DFT results

* Nd2CoO4 (I4/mmm): CHGNet 0.3.0 (machine-learned potential) unit cell volume (Z = 2) 186.8 Å³, volume per atom 13.34 Å³
* bismuth scandium oxide (R3m): r2SCAN unit cell volume (hexagonal axes) 221.4 Å³, number of formula units Z 3
* Pt2CoIn (P4/mmm): PET-OMat-S (machine-learned potential) unit cell volume 62.66 Å³, number of atoms in the cell 4
* Cs2CuScCl6 (Fm-3m): r2SCAN+rVV10 unit cell volume (40 atoms) 1027 Å³